Simulation summary

Within optPBE-vdW, ZrHfSeTe<sub>5</sub> (Pm) is found to have a unit cell volume of 237.1 Å³ and a number of formula units Z of 1.
Within DFT-r2SCAN, IrLa<sub>2</sub>SrO<sub>6</sub> (P2<sub>1</sub>/c) is found to have a unit cell volume (Z = 2) of 292.2 Å³.
CdSeO<sub>4</sub> (Cmcm) was studied in DFT-r2SCAN, where its unit cell volume (24 atoms) equals 321.4 Å³.
Ti9Cr4Ni (P63/mmc) was studied in DFT-r2SCAN, where its unit cell volume equals 437.4 Å³ and its number of formula units Z equals 2.
Within PW91, PtCo (Pm-3m) is found to have a unit cell volume (Z = 1) of 27.43 Å³.
Within PET-OMAD-S (machine-learned potential), Ge3C (P3m1) is found to have a unit cell volume (8 atoms) of 134.8 Å³.
Within r2SCAN+rVV10, VEu<sub>2</sub>O<sub>4</sub> (I4/mmm) is found to have a unit cell volume of 177.9 Å³ and a number of atoms in the cell of 14.
Li<sub>3</sub>Na<sub>3</sub>H<sub>4</sub>At<sub>2</sub> (C222) was studied in DFT-PBEsol, where its unit cell volume equals 413.6 Å³ and its number of atoms in the cell equals 24.
Within r2SCAN+rVV10, C<sub>11</sub>H<sub>11</sub>N<sub>3</sub>O<sub>3</sub> (P2<sub>1</sub>) is found to have a unit cell volume (56 atoms) of 504.0 Å³.
Al<sub>5</sub>GaN<sub>3</sub>As<sub>3</sub> (P3m1) was studied in r2SCAN+SOC, where its unit cell volume (Z = 1) equals 191.8 Å³ and its volume per atom equals 15.99 Å³.
AlS (P6<sub>3</sub>/mmc) was studied in HSE06+D3, where its unit cell volume equals 167.2 Å³ and its number of formula units Z equals 4.
Zn<sub>8</sub>Ni<sub>8</sub>Mg<sub>6</sub>Ge<sub>7</sub> (Fm-3m) was studied in DFT-r2SCAN, where its unit cell volume equals 1690 Å³ and its number of atoms in the cell equals 116.
Within DFT-r2SCAN, AuRh<sub>8</sub> (I4/mmm) is found to have a unit cell volume of 255.3 Å³ and a number of atoms in the cell of 18.
CuCoRuTi<sub>3</sub> (P4mm) was studied in DFT-HSE06, where its unit cell volume equals 82.78 Å³ and its number of formula units Z equals 1.
Ni<sub>3</sub>HfSi<sub>4</sub> (Pm) was studied in DFT-PBEsol, where its unit cell volume (Z = 1) equals 107.8 Å³ and its volume per atom equals 13.48 Å³.
Within r2SCAN+rVV10, VHfTa<sub>2</sub>N<sub>4</sub> (P4mm) is found to have a unit cell volume of 83.48 Å³ and a number of formula units Z of 1.